Calculated properties

[PBEsol] TiTaCo5Pt (space group Pmm2): cell volume V (Z = 1) = 95.33 Å³